(010)-oriented Co2Mn3O8 surface (Pmn2_1, No. 31), against: water | r2SCAN (remark: a learned potential puts a cut that couldn't be used 0.15 J/m² lower) | depth of the valence band maximum below the vacuum level in semilocal DFT 6.18 eV | surface semi-local DFT electron affinity (EA) 5.31 eV
(001)-oriented CrWO6 surface (C2/m, No. 12) | r2SCAN+rVV10 | depth of the valence band maximum below the vacuum level in semilocal DFT 8.95 eV | surface semi-local DFT electron affinity (EA) 7.67 eV
TlErTe2 (R-3m), (10-14) surface | r2SCAN+rVV10 (remark: 4f levels left out) | depth of the valence band maximum below the vacuum level in semilocal DFT 4.02 eV | surface semi-local DFT electron affinity (EA) 3.27 eV
(02-21)-oriented α-rhombohedral elemental boron surface | r2SCAN+rVV10 (remark: about 0.4 eV less on a face of like energy) | depth of the valence band maximum below the vacuum level in semilocal DFT 5.27 eV | surface semi-local DFT electron affinity (EA) 3.69 eV
InNbO4 (P2/c), (010) surface | r2SCAN+rVV10 | depth of the valence band maximum below the vacuum level in semilocal DFT 7.25 eV | surface semi-local DFT electron affinity (EA) 3.45 eV